Compound & Space group & System & Method & Remark & Result \\
\hline
Ca$_8$RhSn$_2$ & C2/m, #12 & - & DFT (r2SCAN) & - & volume-normalized absorption cross section of a small nanosphere in water (400–700 nm) 21 μm²/μm³; volume-normalized absorption cross section of a small nanosphere in water (700–1350 nm) 6.1 μm²/μm³ \\
YCrB4-type TmAlB$_4$ & - & - & DFT (r2SCAN) & - & ε′(633 nm) -0.64; imaginary part of the dielectric function at 633 nm 9.8 \\
Ti$_5$NbSn$_2$ & I4/mmm, #139 & - & DFT (r2SCAN) & - & V/N 18.2 Å³ per atom \\
Sr2Zn3In4Ga & P-4m2 & - & DFT (r2SCAN) & - & shortest Zn–In bond length 2.64 Å; shortest In–Ga bond length 2.76 Å; shortest Sr–In bond length 3.46 Å \\
PbBi$_6$PtI$_{12}$ & R$\bar{3}$, #148 & - & r2SCAN+rVV10 & - & energy above the convex hull 0.0 meV/atom; cohesive energy of the solid 2.59 eV/atom; density 6.53 g/cm³; heat of formation with spin-orbit effects included -0.430 eV/atom \\
Cu4SnP10 & R3m & (11-20) surface, ending in half a plane of Cu2P6 over Cu2SnP4, from the bulk band edges & DFT (r2SCAN) & - & surface ionization energy 5.63 eV \\
Bi3ScSe6 & P21/m & - & r2SCAN with spin–orbit coupling & The undoped crystal's own electrons and holes change the coefficient by 10 μV/K or more up to 10¹⁹ per cm³ at 600 K and up to 10²⁰ at 900 K, and the second set's often at heavier doping and lower temperature too. Those values, of which some even have their sign reversed, hang on the gap, and on giving electrons and holes the same relaxation time. r2SCAN usually makes a gap too narrow. HSE06 gives these bands a gap of 0.56 eV & intrinsic conductivity per unit relaxation time (σ/τ) at T = 300 K 0.0014 ×10¹⁸ per Ω m s; intrinsic conductivity per unit relaxation time (σ/τ) at T = 600 K 0.13 ×10¹⁸ per Ω m s; intrinsic conductivity per unit relaxation time (σ/τ) at T = 900 K 0.68 ×10¹⁸ per Ω m s \\
Ti$_3$Pt$_4$Zn$_2$ & C2/m, #12 & - & DFT (r2SCAN) & - & intraband plasma frequency 2.94 eV; rms Fermi velocity ⟨v_F²⟩^(1/2) 2.68 ×10⁵ m/s; product of resistivity and mean free path 16.2 ×10⁻¹⁶ Ω m²; ω$_p$,min 2.51 eV; highest plasma frequency ω$_p$ in any direction 3.16 eV; ρ × λ (best axis) 13.4 ×10⁻¹⁶ Ω m² \\
MgZn$_2$WAs$_4$ & I$\bar{4}$2m, #121 & - & PET-OMat-S (machine-learned potential) & - & bulk modulus B$_0$ 55 GPa \\
BaCu$_2$Sn$_2$ & C2/m, #12 & - & r2SCAN+rVV10 & - & principal plasma energy ratio ħω_p,mid/ħω_p,max 0.93; solar absorptance α$_s$ (flat surface) 49 %; visible light transmittance of a film 10 nm thick 27 %; localised surface plasmon Q factor (−ε$_1$/ε$_2$) for 633 nm light 0.00; R(633 nm) 48 %; reflectance difference between polarizations at 633 nm 10 points \\
LiRuSn4 & I4/mcm & - & DFT (r2SCAN) & - & plasma frequency 3.7 eV; root-mean-square Fermi velocity 0.55 ×10⁶ m/s; total DOS at the Fermi level (both spins) 0.36 per eV per atom; λ$_{ep}$ 0.46; λ$_{tr}$ 0.45; energy below which phonons contribute 50% of the transport coupling constant λ$_{tr}$ 13 meV \\
C$_{21}$H$_{16}$Cl$_2$O & C2/c, #15 & - & r2SCAN+rVV10 & - & per-atom electron population of the occupied C(2p) states 2.8; carbon 2p band centre (filled states only, valence band top at zero) -5.04 eV; per-atom electron population of the occupied H(1s) states 0.7; hydrogen 1s band centre (filled states only, valence band top at zero) -5.64 eV; per-atom electron population of the occupied O(2p) states 4.6; oxygen 2p band centre (filled states only, valence band top at zero) -2.76 eV \\
LaRh2SnGe & P4/nmm & - & DFT (r2SCAN) & - & per-atom electron population of the occupied Sn(5s) states 1.3; occupied Sn 5s band center relative to the Fermi level -7.93 eV; per-atom electron population of the occupied Sn(5p) states 2.6; occupied Sn 5p band center relative to the Fermi level -3.37 eV; per-atom electron population of the occupied Ge(4s) states 1.4; occupied Ge 4s band center relative to the Fermi level -9.27 eV \\
alpha-Bi$_2$O$_3$ & P2$_1$/c, #14 & - & DFT (r2SCAN) & - & single-crystal elastic constant C46 6.6 GPa \\
Ni4SnSiO8 & F-43m & - & rigid-ion Morse (force field) & - & V/N 10.5 Å³ per atom \\
Nb$_3$SBr$_7$ & P3m1, #156 & hydrogen interstitial (H$_\text{i}$), defect formation energy minimized over growth conditions & r2SCAN+rVV10 with HSE06 band edges & - & formation energy (charge +1, Fermi level at VBM) 0.78 eV; formation energy (charge 0, Fermi level at VBM) 1.44 eV; formation energy (charge -1, Fermi level at VBM) 2.77 eV \\
Ga4Se3S & Cm & - & rev-vdW-DF2 & - & density 4.694 g/cm³; mean distance to the closest neighbouring atom 2.431 Å; unit-cell edge length a 32.62 Å; cell length b 3.744 Å; c lattice constant 6.478 Å; ∠(a, c) of the conventional cell 101.4 degrees \\
Ni$_2$CuAl & Fm$\bar{3}$m, #225 & - & DFT (r2SCAN) & - & ε″ (interband, 0.5 eV) 27; ε″ (interband, 0.75 eV) 20; ε″ (interband, 1 eV) 20; ε″ (interband, 1.25 eV) 20; ε″ (interband, 1.5 eV) 16; ε″ (interband, 2 eV) 13 \\
LaAl(PO$_4$)$_2$ & P$\bar{3}$, #147 & - & hybrid DFT (HSE06) & - & calculated electronic band gap 7.43 eV \\
film of IrPt on amorphous SiO$_2$ & - & - & r2SCAN with HSE06 band edges & a learned potential made the glass; doubtful & Schottky barrier Φ$_p$ 4.203 eV \\
NaTlRuF6 & P312 & - & DFT (r2SCAN) & - & N$_v$ at 300 K 6.6e+20 cm⁻³; valence-band separation E$_{v1}$ − E$_{v2}$ within the VBM spin channel 1.85 eV; E$_{VBM}$ − E$_{VBM}$(opposite spin) 0.68 eV \\
a-Ta$_{18.7}$Sc$_{7.3}$Ti$_{4.1}$La$_{1.6}$O$_{68.3}$ & - & - & r2SCAN+rVV10 & a learned potential made the glass & Cahill minimum lattice thermal conductivity at 300 K 0.87 W/(m K); high-temperature amorphous limit of thermal conductivity (Cahill–Pohl) 0.96 W/(m K); v$_L$ 4.61 km/s; shear sound velocity 2.47 km/s \\
SmMn$_4$Al$_8$ & I4/mmm, #139 & - & DFT (r2SCAN) & - & shear modulus μ 80.2 GPa; Young's modulus E 187 GPa; transverse contraction ratio 0.17; density 4.77 g/cm³; hydrostatic bulk modulus 94.1 GPa; Ranganathan–Ostoja-Starzewski anisotropy index 0.12 \\
AlN (0001) covered by Ru$_2$Si & - & - & DFT (r2SCAN) & - & interfacial energy γ 2.39 J/m2 \\
Ti$_6$NbMoC$_4$ & R3m, #160 & - & HSE03+SOC & - & mean density of states in a window of roughly ±0.4 eV centred on E$_F$ 0.549 states/eV per atom \\
Cs$_4$CdNi$_3$F$_{12}$ & R$\bar{3}$m, #166 & - & r2SCAN+U & - & bulk modulus divided by modulus of rigidity 2.18; compressional wave velocity 4.09 km/s; shear wave velocity 2.18 km/s; average acoustic velocity 2.43 km/s; Debye temperature θ$_D$ 284 K; minimum lattice thermal conductivity κ$_{min}$ 0.72 W/(m K) \\
Mg3ZnIn & C2/m & - & DFT (r2SCAN) & - & average partial charge on magnesium by Bader partitioning 1.36 e; average partial charge on zinc by Bader partitioning -2.33 e; average partial charge on indium by Bader partitioning -1.74 e \\
Sr$_2$Cu$_4$InGa$_3$ & P$\bar{4}$m2, #115 & - & DFT (r2SCAN) & - & electric field gradient V$_{zz}$ at Sr 1.06 ×10²¹ V/m²; η of the EFG at Sr 0.29; absolute value of the nuclear quadrupole coupling constant of strontium 7.82 MHz; maximum strontium nuclear quadrupole resonance (NQR) frequency 1.29 MHz; electric field gradient V$_{zz}$ at In -8.04 ×10²¹ V/m²; η of the EFG at In 0.00 \\
La$_2$Mg$_{12}$Ag$_5$ & R$\bar{3}$m, #166 & - & DFT (r2SCAN) & - & spectral position of the reflectivity minimum 480 nm; reflectivity at the bottom of the spectral dip 53 % \\
GaGe$_2$Sb & I$\bar{4}$2d, #122 & - & r2SCAN+rVV10 & - & calculated direct band gap 0.06 eV; calculated E$_{gap}$ with SO coupling 0.00 eV \\
La$_2$Pt$_2$Ga & C2/c, #15 & - & DFT (r2SCAN) & - & per-atom electron population of the occupied Ga(4s) states 1.2; occupied Ga 4s band center relative to the Fermi level -6.55 eV; per-atom electron population of the occupied Ga(4p) states 2.2; occupied Ga 4p band center relative to the Fermi level -2.50 eV \\
LuTaO$_4$ & I4$_1$/a, #88 & hydrogen interstitial (H$_\text{i}$), defect formation energy minimized over growth conditions & r2SCAN with HSE06 band edges & - & defect formation energy at mid-gap 1.29 eV \\